HfSc2Ru2Ga in I4/mmm was studied in DFT (PBEsol), where its unit cell volume (Z = 4) equals 402.5 Å³ and its volume per atom equals 16.77 Å³.
tungstenite (WS<sub>2</sub>) in #194 was studied in rVV10, where its unit cell volume (6 atoms) equals 111.4 Å³.
Within SevenNet-l3i5 (machine-learned potential), LiBiOSe in P4/nmm is found to have a unit cell volume (Z = 2) of 144.8 Å³ and a volume per atom of 18.10 Å³.
hexagonal TiGe in #194 was studied in optB88-vdW, where its unit cell volume equals 86.01 Å³ and its number of atoms in the cell equals 4.
triclinic C<sub>28</sub>H<sub>24</sub>CoN<sub>6</sub>O<sub>8</sub> in #2 was studied in r2SCAN+rVV10, where its unit cell volume (67 atoms) equals 672.0 Å³.
Within r2SCAN+D3(BJ), hexagonal BaHOI in #186 is found to have a unit cell volume of 208.8 Å³, a number of formula units Z of 2 and a volume per atom of 26.10 Å³.
Within PET-OMat-S (machine-learned potential), MgCdSn2As4 in I-4 is found to have a unit cell volume of 465.0 Å³ and a number of formula units Z of 2.
Within r2SCAN meta-GGA, wurtzite SiGe in P63mc is found to have a unit cell volume of 85.57 Å³ and a number of atoms in the cell of 4.
Within DFT (PBEsol), hexagonal BaPbSe<sub>2</sub> in #194 is found to have a unit cell volume of 252.3 Å³ and a number of formula units Z of 2.
Within BLYP, L12 TaRh3 in Pm-3m is found to have a unit cell volume of 61.67 Å³ and a number of atoms in the cell of 4.
Within r2SCAN meta-GGA, GdZrN2 in R-3m is found to have a unit cell volume (hexagonal axes, 12 atoms) of 161.3 Å³ and a volume per atom of 13.44 Å³.
antifluorite Li<sub>2</sub>Te in #225 was studied in DFT (PBE), where its unit cell volume equals 277.6 Å³ and its number of formula units Z equals 4.